Calculations on orthorhombic Hf4MnCo3 in Pmmm, No. 47 with r2SCAN yield a sizes of spin moments (with spin-orbit coupling, Hf) of 0.16 μB and a net spin moment (with spin-orbit coupling) of 2.32 μB per formula unit.
Calculations on SnTe in Pnma with r2SCAN+rVV10 yield a density of 6.32 g/cm³, an energy above competing phases of 14 meV/atom and a cohesive energy of 3.22 eV/atom. In experiments on SnTe (Fm-3m), the cohesive energy is 568 kJ/mol, or 2.94 eV per atom (heats of formation). In experiments on SnTe (rock salt, Fm-3m), the density is 6383 kg/m³ (300 K).
With r2SCAN, we obtain for Rb3MoN3 in Cmcm an energy above hull of 0.0 meV/atom, a cohesive energy of 3.65 eV/atom and a density of 4.30 g/cm³.
Calculations on hexagonal ScAuAl in P-62c, No. 190 with r2SCAN yield a quadrupole coupling size (Al) of 3.93 MHz and a highest NQR line (Al) of 1.05 MHz.
With r2SCANh, we obtain for trigonal potassium pentavanadate (K3V5O14) in P31m, No. 157 a formation energy of -2.55 eV/atom.
With r2SCAN, we obtain for cubic ScMnPd2 in Fm-3m, No. 225 a mean Bader basin volume (Sc) of 10.2 Å³, a mean Bader basin volume (Mn) of 12.8 Å³ and a mean Bader basin volume (Pd) of 21.3 Å³.
Calculations on a Pm-for-Zn substitution in tetragonal Zn3BeTe4 in I-42m, No. 121 (site 2a at 0 0 0) with r2SCAN+rVV10 with HSE06 band edges (remark: 4f levels left out) yield a transition level above valence band (+1/0) of 1.90 eV, a transition level below conduction band (+1/0) of 0.89 eV, a transition level above valence band (0/-1) of 2.21 eV, a transition level below conduction band (0/-1) of 0.58 eV, a transition level above valence band (-1/-2) of 2.69 eV and a transition level below conduction band (-1/-2) of 0.09 eV.
Calculations on P-43m Cu3TaTe4(100) on Fm-3m SrS(100) with r2SCAN+rVV10 with HSE06 band edges yield a valence offset (film less substrate) of 0.66 eV and a conduction offset (film less substrate) of -1.12 eV.